Calculations on Ag3 B5 O9 in No. 19 with r2SCAN shifted to the HSE06 gap yield an optical absorption edge at 1 μm⁻¹ (direct transitions only) of 3.70 eV, a calculated absorption threshold measured from the band-gap energy of 0.45 eV, an optical absorption edge at 10 μm⁻¹ (direct transitions only) of 4.44 eV, a direct absorption coefficient at 589 nm of 0.00 per μm and a photovoltaic efficiency limit of a 0.5 μm film from direct optical transitions of 0.9 %.

Calculations on electrons as charge carriers in Au2 Ba1 F12 in No. 115 with r2SCAN with spin–orbit coupling yield a maximum S²σ/τ at room temperature of 14 ×10¹⁰ W/(m K² s), a maximum S²σ/τ at 600 K of 21 ×10¹⁰ W/(m K² s) and a maximum S²σ/τ at 900 K of 22 ×10¹⁰ W/(m K² s).

With HSE06, we obtain for Cd1 O4 Se1 in No. 31 a calculated bandgap of 4.2 eV.

With r²SCAN, we obtain for Pd9InSb2 in P4/mmm (remark: metallic, and in good metals electrons carry most of the heat) a Pugh's ratio B/G of 3.02, a longitudinal acoustic velocity of 4.54 km/s, a transverse wave speed cT of 2.18 km/s, a Debye-averaged speed of sound of 2.45 km/s, a Debye characteristic temperature of 289 K and a minimum lattice thermal conductivity of 0.78 W m⁻¹ K⁻¹.